Computed values

We ran HSE06 + SOC on Si0.1875Ge0.8125/Ge on Ge(001) and found that its conduction band offset of Ge with respect to Si0.1875Ge0.8125 is 0.00911 eV, its valence band offset of Si0.1875Ge0.8125 with respect to Ge is -0.117 eV, its theoretical band gap of Si0.1875Ge0.8125 is 0.824 eV and its theoretical band gap of Ge is 0.716 eV.
We ran HSE06 + SOC on Si0.34375Ge0.65625/Si0.6875Ge0.3125 on Si0.5625Ge0.4375(001) and found that its conduction band offset of Si0.6875Ge0.3125 with respect to Si0.34375Ge0.65625 is -0.257 eV, its valence band offset of Si0.34375Ge0.65625 with respect to Si0.6875Ge0.3125 is 0.309 eV, its theoretical band gap of Si0.34375Ge0.65625 is 0.879 eV and its theoretical band gap of Si0.6875Ge0.3125 is 0.931 eV.